DFT results

r2SCAN+rVV10 gives cubic perovskite CsGeBr3 a unit-cell volume (Z = 1) of 165.8 Å³.
HSE06 gives BaSrCa2Au4Zn4 [#12] a unit-cell volume of 593.5 Å³ and a number of formula units Z of 2.
PBEsol+D3(BJ) gives MgLaZnIn2 [#119] a unit-cell volume (10 atoms) of 229.5 Å³.
r2SCAN+rVV10 gives UO2(SO4) [#12] a unit-cell volume (32 atoms) of 454.1 Å³.
r2SCAN predicts that NbMo [P21/m] has a unit-cell volume (4 atoms) of 66.70 Å³.
r2SCAN predicts that ZrAuZn2 [#216] has a unit-cell volume of 270.7 Å³ and a number of formula units Z of 4.
r2SCAN predicts that InGaAlP3 [#44] has a unit-cell volume of 264.9 Å³ and a number of formula units Z of 2.
r2SCAN predicts that NaAg4F5 [#87] has a unit-cell volume of 274.2 Å³ and a number of formula units Z of 2.
PBEsol gives NaCuH3 [#221] a unit-cell volume of 41.40 Å³ and a number of formula units Z of 1.
PBEsol predicts that SrN2 [#139] has a unit-cell volume (Z = 2) of 88.33 Å³.
r2SCAN+rVV10 gives MgAlC [R-3m] a unit-cell volume (hexagonal axes, 18 atoms) of 245.3 Å³.
PBE+D3(BJ) gives LuScO2I2 [#99] a unit-cell volume of 127.9 Å³ and a number of formula units Z of 1.
revPBE predicts that Si2GeC [#115] has a unit-cell volume of 63.06 Å³ and a number of atoms in the cell of 4.
HSE06 gives Mn3Ir2PdNi6 [#25] (remark: doubtful) a unit-cell volume of 155.6 Å³ and a number of formula units Z of 1.
revTPSS gives K4Na2SbBi [P-6m2] a unit-cell volume (Z = 1) of 315.8 Å³.
PBEsol predicts that FrRb2I2Br [#8] has a unit-cell volume (24 atoms) of 1169 Å³.
r2SCAN gives Mg2SnS4 [#139] a unit-cell volume (14 atoms) of 283.1 Å³ and a volume per atom of 20.22 Å³.
r2SCAN gives Ca5CrSe6 [#12] a unit-cell volume (Z = 2) of 602.6 Å³ and a volume per atom of 25.11 Å³.
AM05 predicts that SiC [#187] has a unit-cell volume of 17.75 Å³ and a number of formula units Z of 1.
optB86b-vdW gives Ge2SiAs3 [C2/m] a unit-cell volume (Z = 4) of 558.2 Å³.
r2SCAN+rVV10 predicts that B2 ScAl [Pm-3m] has a unit-cell volume of 38.04 Å³, a number of formula units Z of 1 and a volume per atom of 19.02 Å³.
EAM (force field) predicts that W2Mo [#69] has a unit-cell volume of 190.1 Å³ and a number of formula units Z of 4.
r2SCAN gives Ca4AgIn [#11] a unit-cell volume (12 atoms) of 377.8 Å³.
PBEsol predicts that La3GaH [#221] has a unit-cell volume (Z = 1) of 118.1 Å³.
r2SCAN+rVV10 gives LiSCN [#63] a unit-cell volume of 269.0 Å³ and a number of formula units Z of 4.
r2SCAN gives Sr2Sc2(B2O5)(BO3)2 [P-1] a unit-cell volume (19 atoms) of 220.6 Å³.
r2SCAN+rVV10 gives C8H14O10S2 [#4] a unit-cell volume (68 atoms) of 621.5 Å³.
r2SCAN predicts that In3Al2As4Sb [#160] has a unit-cell volume (hexagonal axes) of 825.9 Å³ and a number of atoms in the cell of 30.
r2SCAN+U gives CrCl2F [Immm] a unit-cell volume of 159.2 Å³, a number of formula units Z of 2 and a volume per atom of 19.90 Å³.
r2SCAN predicts that ScPtSi [#189] has a unit-cell volume of 145.8 Å³ and a number of atoms in the cell of 9.
r2SCAN gives antiperovskite Sr3SnO a unit-cell volume of 136.3 Å³ and a number of atoms in the cell of 5.
SevenNet-l3i5 (machine-learned potential) predicts that Ta2NbN3 [#174] has a unit-cell volume of 70.30 Å³ and a number of formula units Z of 1.